Computed values

TiVCSi in No. 164
functional: DFT-PBEsol
unit cell volume: 94.27 Å³
number of atoms in the cell: 8
volume per atom: 11.78 Å³